1. clinopyroxene magnesium metagermanate (space group C2/c), H$_{i}$: the study of a defect (r2SCAN, against HSE06's band edges, with one trapped carrier's self-interaction removed) mid-gap defect formation energy in the most favourable chemical-potential limit 0.22 eV
2. SrCa$_2$O$_3$ (space group P$\bar{3}$m1), Si$_{i}$: the study of a defect (r2SCAN, against HSE06's band edges) mid-gap defect formation energy in the most favourable chemical-potential limit 1.89 eV, ΔE$_f$ of the interstitial (E$_F$ at mid-gap, μ of the pure element) 1.41 eV
3. praseodymium orthotantalate (PrTaO$_4$) (space group P2$_1$/c), H$_{i}$: the study of a defect (r2SCAN+rVV10, against HSE06's band edges) mid-gap defect formation energy in the most favourable chemical-potential limit 0.09 eV
4. Mg2Si2As3P (space group C2), Cu on Mg's site: the study of a defect (r2SCAN, against HSE06's band edges, with one trapped carrier's self-interaction removed) mid-gap defect formation energy in the most favourable chemical-potential limit 0.76 eV, defect formation energy at mid-gap on the lowest-energy site under the most favorable growth conditions 0.76 eV
5. Li2ZnSiSe2S2 (space group Pmn21), P on S's site: the study of a defect (r2SCAN, against HSE06's band edges) mid-gap defect formation energy in the most favourable chemical-potential limit 1.45 eV
6. PdSi$_{64}$ (space group P$\bar{4}$3m), H$_{i}$: the study of a defect (r2SCAN, against HSE06's band edges) mid-gap defect formation energy in the most favourable chemical-potential limit 1.58 eV
7. ZnAl2ZrN4 (space group Pc), Ni on Zr's site: the study of a defect (r2SCAN, against HSE06's band edges) mid-gap defect formation energy in the most favourable chemical-potential limit 3.61 eV
8. Hf2GeSiO8 (space group C2/m), interstitial Ag: the study of a defect (r2SCAN, against HSE06's band edges) mid-gap defect formation energy in the most favourable chemical-potential limit 4.87 eV, silver interstitial defect formation energy relative to the pure element, with the Fermi level at midgap 4.87 eV
9. Ag$_2$GeSeS$_2$ (space group Cmc2$_1$), Cr$_{Ag}$: the study of a defect (r2SCAN, against HSE06's band edges) mid-gap defect formation energy in the most favourable chemical-potential limit 1.34 eV
10. AgMg$_2$AlTe$_4$ (space group I$\bar{4}$2m), H$_{i}$: the study of a defect (r2SCAN+rVV10, against HSE06's band edges) mid-gap defect formation energy in the most favourable chemical-potential limit 1.73 eV
11. Zn2TeSe (space group P-4m2), Na on Zn's site: the study of a defect (r2SCAN+rVV10, against HSE06's band edges) mid-gap defect formation energy in the most favourable chemical-potential limit 0.55 eV
12. Ga$_4$Sb$_3$As (space group I$\bar{4}$2m), S$_{i}$: the study of a defect (r2SCAN+rVV10, against HSE06's band edges) mid-gap defect formation energy in the most favourable chemical-potential limit 2.49 eV, ΔE$_f$ of the interstitial (E$_F$ at mid-gap, μ of the pure element) 1.35 eV